compound & space group & case & theory & remark & result \\
\hline
TlFe(PO4)2 & I-4m2 & - & r2SCAN+U & - & theoretical smallest direct gap 2.23 eV; bandgap calculated with spin–orbit coupling (SOC) 2.23 eV \\
SrYBO4 & P21/m & - & r2SCAN & - & frequency of the highest phonon mode 1055 cm^-1; highest zone-centre LO frequency 1055 cm^-1 \\
HfGeSi2O8 & I-4m2 & - & vdW-DF2 & - & enthalpy of formation -2.5 eV per atom \\
olivine-type Mg$_{2}$SiS$_{4}$ & - & Mg-on-Si antisite defect & HSE06 & further charges may be stable & (4+/2+) transition level above the valence band 0.17 eV; (4+/2+) transition level below the conduction band 3.86 eV; (2+/0) transition level above the valence band 0.99 eV; (2+/0) transition level below the conduction band 3.04 eV; (0/2−) transition level above the valence band 1.16 eV; (0/2−) transition level below the conduction band 2.87 eV \\
sodium metaniobate (phase Q) & - & - & r2SCAN & - & average atomic basin volume of sodium from Bader analysis 8.1 Å3; average atomic basin volume of niobium from Bader analysis 9.0 Å3; average atomic basin volume of oxygen from Bader analysis 14.1 Å3 \\
Ba$_{6}$Ca$_{6}$Mg(CO$_{3}$)$_{13}$ & R3 & - & HSE06 & - & theoretical band gap E$_{g}$ 6.7 eV \\
Sr$_{3}$CaSn$_{4}$O$_{12}$ & Pm & (010) face, Sr$_{2}$O$_{2}$-terminated, with 2 O beneath, from the bulk band edges & HSE06 & - & CBM depth below vacuum 1.4 eV \\
C5H10CuO6 & P21 & - & r2SCAN+rVV10 & - & ΔE$_{hull}$ 119 meV per atom; cohesive energy 4.48 eV per atom; D$_{calc}$ 2.12 g/cc \\
TlInCl$_{6}$ & C2 & - & r2SCAN+D3(BJ) & - & m$_{e}$* 0.84 m0 \\
Fe3IrSi4 & R3 & - & r2SCAN & - & average atomic basin volume of iron from Bader analysis 10.7 Å3; average atomic basin volume of iridium from Bader analysis 19.1 Å3; average atomic basin volume of silicon from Bader analysis 10.6 Å3 \\
TlMnBr$_{2}$F & P4/mmm & - & r2SCAN+U+rVV10 shifted to the HSE06 gap & - & absorption threshold for vertical transitions at α = 1 μm⁻¹ 3.45 eV; theoretical onset energy in excess of the band gap E$_{g}$ 0.65 eV; absorption threshold for vertical transitions at α = 10 μm⁻¹ 4.43 eV; coefficient of direct absorption for 589 nm light 0.00 per μm; ideal solar cell efficiency for a 0.5 μm thick absorber with direct absorption only 1.4 % \\
C$_{11}$H$_{8}$Cl$_{2}$N$_{2}$OZn & C2/c & - & r2SCAN+rVV10 shifted to the HSE06 gap & - & RI at 589 nm (vibration direction 43° from a) 1.67; refractive index along the b axis at 589 nm 1.82; refractive index n for 589 nm light polarised at 45° to the c axis 1.93 \\
Sn$_{2}$Ge$_{5}$Se$_{3}$Te$_{4}$ & Cm & - & PBEsol & - & enthalpy of formation -0.2 eV per atom \\
Ru$_{3}$Co$_{2}$Rh$_{3}$ & Pmm2 & - & MACE-MPA-0 (machine-learned potential) & - & modulus of rigidity (Hill average) 138.5 GPa; VRH Young's modulus 353.7 GPa; frequency of the highest optical mode at Γ in the computed cell 238.4 cm^-1; mixing energy relative to Ru$_{3}$Rh$_{5}$ and Ru$_{3}$Co$_{5}$ in the Pmm2 structure 22.96 meV per atom; VRH Poisson's ratio 0.277; longitudinal sound speed in the polycrystalline material 6.279 km/s \\
Rb$_{3}$NaCr$_{2}$O$_{8}$ & P-3m1 & - & r2SCAN & - & in-plane (ab) electron effective mass 8.4 m0; electron m* (∥ c) 7.3 m0 \\
BaYAuS$_{3}$ & Cmcm & - & HSE06 & - & theoretical band gap E$_{g}$ 2.5 eV \\